Calculated properties

We ran r2SCAN shifted to the HSE06 gap on tetragonal LiBeAsO4 (I-4, tetragonal) and found that its ordinary-ray index of refraction at a wavelength of 589 nm is 1.68 and its index of refraction for c-polarized light (589 nm) is 1.67. When triclinic GaSe2 (P1, triclinic) is calculated with r2SCAN+rVV10 shifted to the HSE06 gap, the principal index of refraction at λ = 589 nm with vibration direction 39° from c is 2.90, the refractive index at 589 nm for light polarized at 40° to a is 2.99 and the refractive index at 589 nm for light polarized at 51° to a is 3.34.